[an optimally tuned hybrid (PBE-based)] CdAlSbTe (space group R3m): tuned fraction of short-range exact exchange = 28.9 %, second central moment of the Wannier function used in the tuning procedure = 4.01 Å²